- yttrium iron silicide YFeSi in P4/nmm: PBE volume of the unit cell (6 atoms) 106.3 Å³, volume per atom 17.72 Å³
- titanium silicide Ti₃Si₂ in P4/mbm: PET-OMAD-S (machine-learned potential) volume of the unit cell (Z = 2) 148.5 Å³, volume per atom 14.85 Å³
- calcium magnesium telluride Ca₂MgTe₃ in P3̄m1: PET-OMAD-S (machine-learned potential) volume of the unit cell (6 atoms) 175.1 Å³, volume per atom 29.19 Å³
- Hf3Ge2SiN8 in C2/m: PBEsol volume of the unit cell 315.7 Å³, number of formula units Z 2
- MgErCu2 in Fm-3m: PBEsol (remark: not the ground state) volume of the unit cell (16 atoms) 282.4 Å³
- barium strontium silver phosphide BaSr₂Ag₃P₃ in P6₃22: r²SCAN volume of the unit cell 438.3 Å³, number of formula units Z 2
- aluminum boride Al₂B₅ in P6/m: r²SCAN volume of the unit cell 179.3 Å³, number of atoms in the cell 21
- Ac₄PoTe₅ in Pmc2₁: r2SCANh volume of the unit cell (Z = 2) 769.2 Å³